Simulation summary

According to r²SCAN, Na2NbSe3 (space group P-1) has a nearest-neighbour Nb–Se distance of 2.53 Å and a nearest-neighbour Na–Se distance of 2.87 Å.